* CoLaGe3 in I4mm: r2SCAN meta-GGA Re εr at 633 nm wavelength 3.1, imaginary part of the dielectric function at 633 nm 29
* Bi2NiSc4 in I4/mcm: r2SCAN meta-GGA Re εr at 633 nm wavelength 3.6, imaginary part of the dielectric function at 633 nm 14
* LaNiCuGa5 in Imm2: r2SCAN meta-GGA Re εr at 633 nm wavelength -4.4, imaginary part of the dielectric function at 633 nm 29
* CoTh in Cmcm: r2SCAN meta-GGA Re εr at 633 nm wavelength -0.76, imaginary part of the dielectric function at 633 nm 32